Computed values

formula & space group & method & smallest first-neighbour distance of aluminum [angstrom] & distance from Al to its farthest first-shell neighbor [angstrom] \\
\hline
Ga3Al3In2P6Sb2 & #8 & r²SCAN & 2.348 & 2.666 \\